Computed values

crystal & space group & functional & result \\
\hline
ThC₂Cl₂ & Pmmn & r²SCAN+rVV10 & conventional cell volume (Z = 2) 207.6 Å³ \\
CaFePtSi2 & I-4m2 & r²SCAN & conventional cell volume (10 atoms) 161.8 Å³ \\